{"formula": "Y2Ni5P3", "sg": "Cmc21", "xc": "DFT-r2SCAN", "mean atoms-in-molecules (AIM) basin volume for Y [Å^3]": 14.7, "mean atoms-in-molecules (AIM) basin volume for Ni [Å^3]": 13.1, "mean atoms-in-molecules (AIM) basin volume for P [Å^3]": 16.5}
{"formula": "SrZn2Al6", "sg": "P4/mmm", "xc": "DFT-r2SCAN", "mean atoms-in-molecules (AIM) basin volume for Sr [Å^3]": 18.6, "mean atoms-in-molecules (AIM) basin volume for Zn [Å^3]": 23.3, "mean atoms-in-molecules (AIM) basin volume for Al [Å^3]": 16.8}
{"formula": "NbMnRuZn", "sg": "F-43m", "xc": "DFT-r2SCAN", "mean atoms-in-molecules (AIM) basin volume for Nb [Å^3]": 14.2, "mean atoms-in-molecules (AIM) basin volume for Mn [Å^3]": 12.5, "mean atoms-in-molecules (AIM) basin volume for Ru [Å^3]": 18.9, "mean atoms-in-molecules (AIM) basin volume for Zn [Å^3]": 12.8}
{"formula": "CoSbP", "sg": "P21/c", "xc": "DFT-r2SCAN", "mean atoms-in-molecules (AIM) basin volume for Co [Å^3]": 11.4, "mean atoms-in-molecules (AIM) basin volume for Sb [Å^3]": 20.6, "mean atoms-in-molecules (AIM) basin volume for P [Å^3]": 16.9}
{"formula": "LaAc2CuS5", "sg": "Cmc2_1", "xc": "DFT-r2SCAN", "mean atoms-in-molecules (AIM) basin volume for La [Å^3]": 20.9, "mean atoms-in-molecules (AIM) basin volume for Cu [Å^3]": 13.8, "mean atoms-in-molecules (AIM) basin volume for Ac [Å^3]": 24.0, "mean atoms-in-molecules (AIM) basin volume for S [Å^3]": 27.9}
{"formula": "Hf4Zn3Ga", "sg": "Pmm2", "xc": "DFT-r2SCAN", "mean atoms-in-molecules (AIM) basin volume for Hf [Å^3]": 17.2, "mean atoms-in-molecules (AIM) basin volume for Zn [Å^3]": 18.7, "mean atoms-in-molecules (AIM) basin volume for Ga [Å^3]": 20.3}
{"formula": "SrCaIrSi", "sg": "R3m", "xc": "r2SCAN+rVV10", "mean atoms-in-molecules (AIM) basin volume for Sr [Å^3]": 30.4, "mean atoms-in-molecules (AIM) basin volume for Ca [Å^3]": 31.6, "mean atoms-in-molecules (AIM) basin volume for Ir [Å^3]": 36.4, "mean atoms-in-molecules (AIM) basin volume for Si [Å^3]": 18.3}
{"formula": "Ca3PdAl3Ge2", "sg": "P-62m", "xc": "DFT-r2SCAN", "mean atoms-in-molecules (AIM) basin volume for Ca [Å^3]": 13.5, "mean atoms-in-molecules (AIM) basin volume for Pd [Å^3]": 31.9, "mean atoms-in-molecules (AIM) basin volume for Al [Å^3]": 14.8, "mean atoms-in-molecules (AIM) basin volume for Ge [Å^3]": 33.4}
{"formula": "CuInSeS", "sg": "Cc", "xc": "DFT-r2SCAN", "mean atoms-in-molecules (AIM) basin volume for Cu [Å^3]": 14.9, "mean atoms-in-molecules (AIM) basin volume for In [Å^3]": 20.0, "mean atoms-in-molecules (AIM) basin volume for Se [Å^3]": 30.2, "mean atoms-in-molecules (AIM) basin volume for S [Å^3]": 26.2}
{"formula": "MgSnSiO5", "sg": "C2/c", "xc": "DFT-r2SCAN", "mean atoms-in-molecules (AIM) basin volume for Mg [Å^3]": 5.7, "mean atoms-in-molecules (AIM) basin volume for Sn [Å^3]": 9.5, "mean atoms-in-molecules (AIM) basin volume for Si [Å^3]": 2.8, "mean atoms-in-molecules (AIM) basin volume for O [Å^3]": 14.6}
{"formula": "ZrFeAl3", "sg": "Pnma", "xc": "DFT-r2SCAN", "mean atoms-in-molecules (AIM) basin volume for Zr [Å^3]": 17.1, "mean atoms-in-molecules (AIM) basin volume for Fe [Å^3]": 27.8, "mean atoms-in-molecules (AIM) basin volume for Al [Å^3]": 12.4}
{"formula": "AuSe4S2Cl2", "sg": "P-1", "xc": "r2SCAN+rVV10", "mean atoms-in-molecules (AIM) basin volume for Au [Å^3]": 22.5, "mean atoms-in-molecules (AIM) basin volume for Se [Å^3]": 24.3, "mean atoms-in-molecules (AIM) basin volume for S [Å^3]": 27.1, "mean atoms-in-molecules (AIM) basin volume for Cl [Å^3]": 28.2}
{"formula": "Na8As2S", "sg": "C2/m", "xc": "DFT-r2SCAN", "mean atoms-in-molecules (AIM) basin volume for Na [Å^3]": 11.2, "mean atoms-in-molecules (AIM) basin volume for As [Å^3]": 60.7, "mean atoms-in-molecules (AIM) basin volume for S [Å^3]": 49.8}
{"formula": "hexagonal LiAl2(OH)6Cl", "xc": "r2SCAN+rVV10", "mean atoms-in-molecules (AIM) basin volume for Li [Å^3]": 2.9, "mean atoms-in-molecules (AIM) basin volume for Al [Å^3]": 3.1, "mean atoms-in-molecules (AIM) basin volume for O [Å^3]": 14.9, "mean atoms-in-molecules (AIM) basin volume for H [Å^3]": 2.5, "mean atoms-in-molecules (AIM) basin volume for Cl [Å^3]": 36.2}
{"formula": "MgZn10Ga2", "sg": "Fmmm", "xc": "DFT-r2SCAN", "mean atoms-in-molecules (AIM) basin volume for Mg [Å^3]": 7.5, "mean atoms-in-molecules (AIM) basin volume for Zn [Å^3]": 16.1, "mean atoms-in-molecules (AIM) basin volume for Ga [Å^3]": 17.2}
{"formula": "Pd3Ga2Al8", "sg": "Cmmm", "xc": "DFT-r2SCAN", "mean atoms-in-molecules (AIM) basin volume for Pd [Å^3]": 27.7, "mean atoms-in-molecules (AIM) basin volume for Ga [Å^3]": 28.9, "mean atoms-in-molecules (AIM) basin volume for Al [Å^3]": 9.6}
{"formula": "CuFe2InSe4", "sg": "I-42m", "xc": "DFT-r2SCAN", "mean atoms-in-molecules (AIM) basin volume for Cu [Å^3]": 15.3, "mean atoms-in-molecules (AIM) basin volume for Fe [Å^3]": 14.7, "mean atoms-in-molecules (AIM) basin volume for In [Å^3]": 21.0, "mean atoms-in-molecules (AIM) basin volume for Se [Å^3]": 30.5}
{"formula": "La6Si2AsTe3", "sg": "C2/m", "xc": "r2SCAN+rVV10", "mean atoms-in-molecules (AIM) basin volume for La [Å^3]": 24.1, "mean atoms-in-molecules (AIM) basin volume for Si [Å^3]": 37.3, "mean atoms-in-molecules (AIM) basin volume for As [Å^3]": 36.5, "mean atoms-in-molecules (AIM) basin volume for Te [Å^3]": 43.1}
{"formula": "CuFe2(P2O7)2", "sg": "P2_1/c", "xc": "r2SCAN+U", "mean atoms-in-molecules (AIM) basin volume for Cu [Å^3]": 13.2, "mean atoms-in-molecules (AIM) basin volume for Fe [Å^3]": 7.5, "mean atoms-in-molecules (AIM) basin volume for P [Å^3]": 2.8, "mean atoms-in-molecules (AIM) basin volume for O [Å^3]": 15.8}
{"formula": "BaZnGa", "sg": "P-6m2", "xc": "DFT-r2SCAN", "mean atoms-in-molecules (AIM) basin volume for Ba [Å^3]": 30.5, "mean atoms-in-molecules (AIM) basin volume for Zn [Å^3]": 25.5, "mean atoms-in-molecules (AIM) basin volume for Ga [Å^3]": 29.9}
{"formula": "Mg8Pt2Cu", "sg": "Immm", "xc": "DFT-r2SCAN", "mean atoms-in-molecules (AIM) basin volume for Mg [Å^3]": 7.2, "mean atoms-in-molecules (AIM) basin volume for Pt [Å^3]": 49.6, "mean atoms-in-molecules (AIM) basin volume for Cu [Å^3]": 43.8}
{"formula": "CaCo2GeN", "sg": "Cmcm", "xc": "DFT-r2SCAN", "mean atoms-in-molecules (AIM) basin volume for Ca [Å^3]": 11.8, "mean atoms-in-molecules (AIM) basin volume for Co [Å^3]": 12.7, "mean atoms-in-molecules (AIM) basin volume for Ge [Å^3]": 17.3, "mean atoms-in-molecules (AIM) basin volume for N [Å^3]": 13.0}
{"formula": "Nb3GaSi", "sg": "Cmmm", "xc": "DFT-r2SCAN", "mean atoms-in-molecules (AIM) basin volume for Nb [Å^3]": 16.0, "mean atoms-in-molecules (AIM) basin volume for Ga [Å^3]": 16.8, "mean atoms-in-molecules (AIM) basin volume for Si [Å^3]": 16.8}
{"formula": "Ta2Ni3Ga", "sg": "P6_3/mmc", "xc": "DFT-r2SCAN", "mean atoms-in-molecules (AIM) basin volume for Ta [Å^3]": 14.9, "mean atoms-in-molecules (AIM) basin volume for Ni [Å^3]": 12.3, "mean atoms-in-molecules (AIM) basin volume for Ga [Å^3]": 12.6}